Calculated properties

Calculations on L12 Pt₃Pb with HSE06 with spin–orbit coupling yield an intrinsic S at 300 K of 29 uV/K, an intrinsic S at 600 K of 26 uV/K and an intrinsic S at 900 K of 15 uV/K.

Calculations on WNiP₂ [P6₃/mmc] with HSE06 with spin–orbit coupling yield an intrinsic a-axis thermopower at 300 K of -11 uV/K, an intrinsic a-axis thermopower at 600 K of -20 uV/K, an intrinsic a-axis thermopower at 900 K of -27 uV/K and a Seebeck tensor component S_cc at 900 K without doping of 21 uV/K.

Calculations on TaNiB₂ [Pnma] with HSE06 with spin–orbit coupling yield a Seebeck tensor component S_cc at 300 K without doping of 12 uV/K, a Seebeck tensor component S_cc at 600 K without doping of 27 uV/K and a Seebeck tensor component S_cc at 900 K without doping of 32 uV/K.

Calculations on K₂CuAs [Cmcm] with r2SCAN with spin–orbit coupling (remark: The undoped crystal's own electrons and holes change the coefficient by 10 μV/K or more up to 10¹⁸ per cm³ at 900 K, and the second set's often at heavier doping and lower temperature too. Those values hang on the gap, and on giving electrons and holes the same relaxation time. r2SCAN usually makes a gap too narrow. HSE06 gives these bands a gap of 1.87 eV) yield an intrinsic a-axis thermopower at 900 K of -728 uV/K, a Seebeck tensor component S_bb at 900 K without doping of -488 uV/K and a Seebeck tensor component S_cc at 900 K without doping of -702 uV/K.

With r2SCAN with spin–orbit coupling, we obtain for ErWC₂ [Pnma] (remark: The undoped crystal's own electrons and holes change the coefficient by 10 μV/K or more up to 10²¹ per cm³ at 300 K, up to 10²¹ at 600 K and up to 10²¹ at 900 K, and the second set's often at heavier doping and lower temperature too. Those values, of which some even have their sign reversed, hang on the overlap, and on giving electrons and holes the same relaxation time. r2SCAN can close a real gap) an intrinsic a-axis thermopower at 300 K of 3 uV/K, an intrinsic a-axis thermopower at 600 K of 8 uV/K, an intrinsic a-axis thermopower at 900 K of 12 uV/K, a Seebeck tensor component S_bb at 300 K without doping of 2 uV/K, a Seebeck tensor component S_bb at 600 K without doping of 7 uV/K and a Seebeck tensor component S_bb at 900 K without doping of 8 uV/K.

With HSE06 with spin–orbit coupling, we obtain for 2H-molybdenum diselenide an intrinsic S at 900 K of -140 uV/K.

Calculations on SrAu₂GeSe₄ [I222] with HSE06 with spin–orbit coupling yield an intrinsic S at 600 K of -53 uV/K and an intrinsic S at 900 K of -28 uV/K.

With r2SCAN with spin–orbit coupling, we obtain for Nd2Zn6Ge3 [P-62m] (remark: The undoped crystal's own electrons and holes change the coefficient by 10 μV/K or more up to 10²⁰ per cm³ at 300 K, up to 10²¹ at 600 K and up to 10²¹ at 900 K, and the second set's often at heavier doping and lower temperature too. Those values, of which some even have their sign reversed, hang on the overlap, and on giving electrons and holes the same relaxation time. r2SCAN can close a real gap) an intrinsic a-axis thermopower at 300 K of -18 uV/K, an intrinsic a-axis thermopower at 600 K of -17 uV/K, an intrinsic a-axis thermopower at 900 K of -5 uV/K, a Seebeck tensor component S_cc at 300 K without doping of -16 uV/K, a Seebeck tensor component S_cc at 600 K without doping of -16 uV/K and a Seebeck tensor component S_cc at 900 K without doping of -14 uV/K.

Calculations on Er2MgGe2 [P4/mbm] with HSE06 yield an intrinsic a-axis thermopower at 300 K of 4 uV/K, an intrinsic a-axis thermopower at 600 K of 9 uV/K, an intrinsic a-axis thermopower at 900 K of 15 uV/K, a Seebeck tensor component S_cc at 300 K without doping of -3 uV/K, a Seebeck tensor component S_cc at 600 K without doping of -6 uV/K and a Seebeck tensor component S_cc at 900 K without doping of -9 uV/K.

Calculations on Ba₂ZnSb₂ [Ibam] with r2SCAN with spin–orbit coupling (remark: The undoped crystal's own electrons and holes change the coefficient by 10 μV/K or more up to 10¹⁹ per cm³ at 600 K and up to 10¹⁹ at 900 K, and the second set's often at heavier doping and lower temperature too. Those values hang on the gap, and on giving electrons and holes the same relaxation time. r2SCAN usually makes a gap too narrow. HSE06 gives these bands a gap of 0.58 eV) yield an intrinsic S at 300 K of 202 uV/K, an intrinsic S at 600 K of 89 uV/K and an intrinsic S at 900 K of 43 uV/K.

With r2SCAN with spin–orbit coupling, we obtain for Zn3GaRhO6 [R3m] (remark: The undoped crystal's own electrons and holes change the coefficient by 10 μV/K or more up to 10¹⁸ per cm³ at 600 K and up to 10¹⁹ at 900 K, and the second set's often at heavier doping and lower temperature too. Those values, of which some even have their sign reversed, hang on the gap, and on giving electrons and holes the same relaxation time. r2SCAN usually makes a gap too narrow. HSE06 gives these bands a gap of 2.30 eV; The holes are so heavy that they may hop rather than move in bands, which the calculation assumes) an intrinsic a-axis thermopower at 600 K of -612 uV/K, an intrinsic a-axis thermopower at 900 K of -412 uV/K, a Seebeck tensor component S_cc at 600 K without doping of -712 uV/K and a Seebeck tensor component S_cc at 900 K without doping of -477 uV/K.

Calculations on LuBiO₄ [P2₁/c] with r2SCAN with spin–orbit coupling (remark: The undoped crystal's own electrons and holes change the coefficient by 10 μV/K or more up to 10¹⁹ per cm³ at 900 K, and the second set's often at heavier doping and lower temperature too. Those values, of which some even have their sign reversed, hang on the gap, and on giving electrons and holes the same relaxation time. r2SCAN usually makes a gap too narrow. HSE06 gives these bands a gap of 2.15 eV; The holes are so heavy that they may hop rather than move in bands, which the calculation assumes) yield an intrinsic S at 900 K of -580 uV/K.

Calculations on Bi2Sn2Se5 [P-3m1] with r2SCAN with spin–orbit coupling (remark: The undoped crystal's own electrons and holes change the coefficient by 10 μV/K or more up to 10¹⁹ per cm³ at 300 K, up to 10²⁰ at 600 K and up to 10²⁰ at 900 K, and the second set's often at heavier doping and lower temperature too. Those values hang on the gap, and on giving electrons and holes the same relaxation time. r2SCAN usually makes a gap too narrow. HSE06 gives these bands a gap of 0.14 eV) yield an intrinsic a-axis thermopower at 300 K of 41 uV/K, an intrinsic a-axis thermopower at 600 K of 65 uV/K, an intrinsic a-axis thermopower at 900 K of 46 uV/K, a Seebeck tensor component S_cc at 300 K without doping of 213 uV/K, a Seebeck tensor component S_cc at 600 K without doping of 260 uV/K and a Seebeck tensor component S_cc at 900 K without doping of 247 uV/K.

Calculations on Ca3Te2S [P-3m1] with HSE06 with spin–orbit coupling yield an intrinsic S at 900 K of -280 uV/K.

Calculations on YBiO₄ [P2₁/c] with r2SCAN with spin–orbit coupling (remark: The undoped crystal's own electrons and holes change the coefficient by 10 μV/K or more up to 10¹⁸ per cm³ at 900 K, and the second set's often at heavier doping and lower temperature too. Those values hang on the gap, and on giving electrons and holes the same relaxation time. r2SCAN usually makes a gap too narrow. HSE06 gives these bands a gap of 2.29 eV; The holes are so heavy that they may hop rather than move in bands, which the calculation assumes) yield a S (undoped, highest-σ direction, 900 K) of -642 uV/K, a thermoelectric power of the undoped crystal along its second-best conducting axis at 900 K of -734 uV/K and an intrinsic Seebeck coefficient along the least conductive principal axis at 900 K of -735 uV/K.

Calculations on Ba₃MgGe₂ [Ibam] with HSE06 with spin–orbit coupling yield an intrinsic S at 300 K of -286 uV/K, an intrinsic S at 600 K of -180 uV/K and an intrinsic S at 900 K of -138 uV/K.

With r2SCAN with spin–orbit coupling, we obtain for Cu₂HgSnSe₂S₂ [Fmm2] (remark: The undoped crystal's own electrons and holes change the coefficient by 10 μV/K or more up to 10¹⁹ per cm³ at 300 K, up to 10²⁰ at 600 K and up to 10²⁰ at 900 K, and the second set's often at heavier doping and lower temperature too. Those values, of which some even have their sign reversed, hang on the gap, and on giving electrons and holes the same relaxation time. r2SCAN usually makes a gap too narrow. HSE06 gives these bands a gap of 0.54 eV) an intrinsic S at 300 K of -97 uV/K, an intrinsic S at 600 K of -63 uV/K and an intrinsic S at 900 K of -64 uV/K.

With r2SCAN with spin–orbit coupling, we obtain for AgPdRhO4 [Imma] (remark: The undoped crystal's own electrons and holes change the coefficient by 10 μV/K or more up to 10¹⁸ per cm³ at 300 K, up to 10²⁰ at 600 K and up to 10²¹ at 900 K, and the second set's often at heavier doping and lower temperature too. Those values, of which some even have their sign reversed, hang on the gap, and on giving electrons and holes the same relaxation time. r2SCAN usually makes a gap too narrow. HSE06 gives these bands a gap of 1.21 eV) an intrinsic S at 300 K of -220 uV/K, an intrinsic S at 600 K of -175 uV/K and an intrinsic S at 900 K of -138 uV/K.

With r2SCAN with spin–orbit coupling, we obtain for zirconium diselenide [R3̄m] (remark: The undoped crystal's own electrons and holes change the coefficient by 10 μV/K or more up to 10¹⁹ per cm³ at 600 K and up to 10¹⁹ at 900 K, and the second set's often at heavier doping and lower temperature too. Those values, of which some even have their sign reversed, hang on the gap, and on giving electrons and holes the same relaxation time. r2SCAN usually makes a gap too narrow. HSE06 gives these bands a gap of 0.71 eV) an intrinsic a-axis thermopower at 300 K of 112 uV/K, an intrinsic a-axis thermopower at 600 K of -17 uV/K, an intrinsic a-axis thermopower at 900 K of -52 uV/K, a Seebeck tensor component S_cc at 300 K without doping of -383 uV/K, a Seebeck tensor component S_cc at 600 K without doping of -50 uV/K and a Seebeck tensor component S_cc at 900 K without doping of 14 uV/K.

With r2SCAN with spin–orbit coupling, we obtain for SrLaAsTe [R3m] (remark: The undoped crystal's own electrons and holes change the coefficient by 10 μV/K or more up to 10¹⁸ per cm³ at 900 K, and the second set's often at heavier doping and lower temperature too. Those values hang on the gap, and on giving electrons and holes the same relaxation time. r2SCAN usually makes a gap too narrow. HSE06 gives these bands a gap of 1.12 eV) an intrinsic a-axis thermopower at 600 K of -248 uV/K, an intrinsic a-axis thermopower at 900 K of -223 uV/K, a Seebeck tensor component S_cc at 600 K without doping of -252 uV/K and a Seebeck tensor component S_cc at 900 K without doping of -216 uV/K.

With r2SCAN with spin–orbit coupling, we obtain for CdSnAsP [Cc] (remark: The undoped crystal's own electrons and holes change the coefficient by 10 μV/K or more up to 10¹⁸ per cm³ at 600 K and up to 10¹⁹ at 900 K, and the second set's often at heavier doping and lower temperature too. Those values, of which some even have their sign reversed, hang on the gap, and on giving electrons and holes the same relaxation time. r2SCAN usually makes a gap too narrow. HSE06 gives these bands a gap of 0.74 eV) an intrinsic Seebeck coefficient along the least conductive principal axis at 300 K of -517 uV/K, an intrinsic Seebeck coefficient along the least conductive principal axis at 600 K of -248 uV/K and an intrinsic Seebeck coefficient along the least conductive principal axis at 900 K of -156 uV/K.

With r2SCAN with spin–orbit coupling, we obtain for LaBi₅O₉ [Cm] an intrinsic S at 900 K of -475 uV/K.

With r2SCAN with spin–orbit coupling, we obtain for Zr₃Pd₄Bi₂Sb₂ [I4̄2m] (remark: The undoped crystal's own electrons and holes change the coefficient by 10 μV/K or more up to 10¹⁸ per cm³ at 600 K and up to 10¹⁹ at 900 K, and the second set's often at heavier doping and lower temperature too. Those values, of which some even have their sign reversed, hang on the gap, and on giving electrons and holes the same relaxation time. HSE06 gives these bands a gap of 0.78 eV) an intrinsic S at 600 K of -70 uV/K and an intrinsic S at 900 K of -90 uV/K.

With HSE06 with spin–orbit coupling, we obtain for Si2Se [Cmcm] an intrinsic a-axis thermopower at 300 K of -68 uV/K, an intrinsic a-axis thermopower at 600 K of -63 uV/K, an intrinsic a-axis thermopower at 900 K of -60 uV/K, a Seebeck tensor component S_bb at 300 K without doping of 964 uV/K, a Seebeck tensor component S_bb at 600 K without doping of 583 uV/K and a Seebeck tensor component S_bb at 900 K without doping of 446 uV/K.